First-principles data

r²SCAN+DMFT at 600 K, paramagnetic predicts that MnVO4 (manganese vanadium oxide) (Cmcm, No. 63) (double counting: following, bands: r2scan, kelvin: 600) has a paramagnetic bandgap E_g calculated with DMFT of 1.25 eV, a largest dynamically screened local magnetic moment along a single axis in the paramagnetic phase (DMFT) of 3.82 Bohr magnetons and a highest DMFT-calculated instantaneous local moment along the quantization axis of 3.90 Bohr magnetons.